DFT results

Task: estimate the DFT-r2SCAN result for Ba2Pt3CuGe4 (space group P-4m2).
Answer: density of states at the Fermi energy including spin-orbit interaction 0.52 per eV per atom

Task: estimate the r2SCAN+rVV10 result for KRbCl<sub>6</sub> (space group P2/m).
Answer: mean Bader charge on rubidium atoms 0.88 e, mean Bader charge on potassium atoms 0.89 e and mean Bader charge on chlorine atoms -0.30 e

Q: What does DFT-HSE06 give for AgZnGaS3 (space group Cm)?
A: The formation energy E<sub>f</sub> of the most favorable swap defect between two different elements is 0.20 eV.

Q: What does DFT-r2SCAN give for CaPdPtSi2 (space group I-4m2)?
A: The plasma frequency ω<sub>p</sub> is 5.16 eV, the Fermi velocity v<sub>F</sub> (rms) is 6.00 ×10⁵ m/s, the ρλ is 11.8 ×10⁻¹⁶ Ω m², the minimum plasma energy ħω_p is 5.14 eV, the maximum plasma frequency is 5.20 eV and the ρ × λ (best axis) is 11.2 ×10⁻¹⁶ Ω m².